Formula; Space group; Case; Method; Electronic heat capacity coefficient γ [mJ/(mol K²)]
NbW2AgAl5; C2; -1% biaxial strain in the (100) plane; PBEsol+DMFT; 15.291
vanadium ditelluride (VTe2); P-3m1, No. 164; -; PBEsol+DMFT; 21.573
TiTe2; C2/m; -; PBEsol+DMFT; 3.912
Ba1 Co1 Ge2 Rh1 (100); I-4m2, No. 119; d_slab = 4.1 Å; PBEsol+DMFT; 14.160
Mo3 Se8 Sn1; R-3, No. 148; -; PBEsol+DMFT; 98.93
Co2 Ge2 Tm1; I4/mmm, No. 139; -; PBEsol+DMFT; 8.785
Ag1 V1 Zn2; P4/mmm, No. 123; -; PBEsol+DMFT; 8.800
LaRuNiP2; I-4m2; -; PBEsol+DMFT; 14.920